Computed values

Crystal & Space group & Theory & Percentage of the positive CTE contribution offset by negative-Grüneisen modes at 300 K (r2SCAN) [%] & αV/3 at 300 K (r2SCAN, full QHA) [×10⁻⁶ K⁻¹] & r2SCAN-calculated strength of the thermoelastic relaxation at 300 K [parts per thousand] \\
\hline
Ga2GeS & I-42d & r2SCAN & 3 & 9.3 & 7.93 \\